KO2 (potassium hyperoxide) (space group #15) / DFT (r2SCAN) / nearest neighbours (O–O) 1.34 Å / nearest neighbours (K–O) 2.67 Å
Ru2MnGe (space group P4/mmm) / DFT (r2SCAN) / calculated band gap 0.00 eV
Sn3CaTe4 (space group #65) / r2SCAN+rVV10 / elastic constant (C44) 14.7 GPa / elastic constant (C55) 58.4 GPa / elastic constant (C66) 15.0 GPa
Ca2TiNbO6 (space group P21/m) / r2SCAN+U / mean phonon frequency (Ca) 205 cm-1 / mean phonon frequency (Ti) 288 cm-1 / mean phonon frequency (Nb) 255 cm-1 / mean phonon frequency (O) 406 cm-1
Ir2AgO6 (space group #162) / DFT (r2SCAN) / log moment slope with log volume 0.22 / hydrostatic bulk modulus 77.8 GPa
VZnMg6O8 (space group #123) / r2SCAN+U and HSE06 / electronic permittivity 3.38 / ionic permittivity 7.52 / refractive index 1.84 / birefringence 0.026 / reflectance below the gap 0.087 / electronic polarisability 16.0 Å³ per formula unit
AlPd5Sc4 (space group #123) / DFT (r2SCAN) / interband ε2 (3 eV) 5.2 / interband ε2 (5 eV) 13
PtCuRbSe3 (space group #11) / r2SCAN+rVV10 / states at Fermi level with spin-orbit coupling 0.26 per eV per atom
TaVAl (space group Amm2) / DFT (r2SCAN) / elastic constant (C44) 109 GPa / elastic constant (C55) 74.1 GPa / elastic constant (C66) 89.5 GPa
Cu2BaSiSeS3 (space group #1) / DFT (r2SCAN) / shear modulus 17.1 GPa / Young's modulus 45.2 GPa / Poisson ratio 0.32 / density 4.23 g/cm³ / hydrostatic bulk modulus 37.6 GPa / universal anisotropy index 1.4
In4NiSr (space group #63), (010) surface, terminated by 2 In, with In beneath / DFT (r2SCAN) / work function 4.03 eV
Ba3Sc4O9 (space group R-3) / rigid-ion Morse (force field) (remark: without LO-TO splitting) / highest zone-center phonon 835 cm-1
FeO (iron monoxide) (space group #15), at 600 K / r2SCAN+U / cubic forces at classical thermal displacements percent of harmonic 29 / four phonon percent of heat carrying phonons scattering 14 / tunnelling percent of conductivity 11
Ir2Sr2Si2B (space group #12) / DFT (r2SCAN) / interband ε2 (3 eV) 10 / interband ε2 (5 eV) 7.8
BiZnSrSb (space group #139) / PET-OMat-S (machine-learned potential) / shear modulus (Hill average) 19.24 GPa / Young's modulus (Hill average) 49.36 GPa / elastic constant C11 72.54 GPa / elastic constant C12 31.74 GPa / elastic constant C13 25.88 GPa / elastic constant C33 42.83 GPa
HfNbCSn (space group #186) / MACE-MPA-0 (machine-learned potential) / bulk modulus 177 GPa
ordered ZnSe0.8S0.2 (space group #156) / r2SCAN with spin–orbit coupling / undoped Seebeck coefficient (900 K) -776 μV/K
Hf2SnSb3 (space group P-4m2), +2.25% biaxial strain in the (100) plane / DFT-PBEsol / lowest optical phonon at the zone centre (negative if imaginary) 54.25 cm⁻¹
ordered In0.75Ga0.25Se (space group #160) / HSE06+D3(BJ) / elastic constant C13 15.21 GPa / elastic constant C33 44.47 GPa / elastic constant C44 13.21 GPa / Poisson's ratio (Hill average) 0.259
SnZn5Ag7 (space group #44) / DFT (r2SCAN) / mean Bader basin volume (Ag) 18.2 Å³ / mean Bader basin volume (Zn) 13.6 Å³ / mean Bader basin volume (Sn) 24.6 Å³
Ga6Mn2Hf3 (space group #59) / DFT (r2SCAN) / states at Fermi level with spin-orbit coupling 0.50 per eV per atom
CdNaI3 (space group #12) / rVV10 (remark: doubtful) / hole mass (harmonic mean over directions) 1.696 m_e
CrMo2Ta (space group #99) / DFT (r2SCAN) / plasma frequency 5.70 eV / rms Fermi velocity 6.58 ×10⁵ m/s / resistivity times mean free path 10.7 ×10⁻¹⁶ Ω m² / lowest plasma frequency 5.19 eV / highest plasma frequency 5.94 eV / resistivity times mean free path along best axis 9.92 ×10⁻¹⁶ Ω m²
Pd23RhSb12Te12 (space group #146) / DFT (r2SCAN) / magnetic moment 0.00 μB/atom